RhAl₆Ge₂ in P6̄2m / DFT-PBEsol / bulk modulus: 99 GPa
Cd2Zr3O8 in C2/m / DFT-PBEsol / bulk modulus: 121 GPa
ordered Ba₀.₅Ca₀.₅Sn in Cmcm / DFT (r2SCAN) / bulk modulus: 35 GPa
CaMoO₃ in Pnma / r²SCAN+U / bulk modulus: 178 GPa